First-principles data

Rb2GeBr2I2 (I4/mmm) / PET-OMAD-S (machine-learned potential) / Hill shear modulus: 6.39 GPa / E_Hill: 16.90 GPa / elastic stiffness c11: 39.89 GPa / elastic stiffness c12: 7.26 GPa / elastic stiffness c13: 5.96 GPa / elastic stiffness c33: 26.86 GPa
CaTiIrGa (F-43m) / PET-OMAD-S (machine-learned potential) / Hill shear modulus: 33.68 GPa / E_Hill: 92.49 GPa / elastic stiffness c11: 151.8 GPa / elastic stiffness c12: 106.2 GPa / elastic stiffness c44: 43.80 GPa / Poisson's ratio (Voigt–Reuss–Hill average): 0.373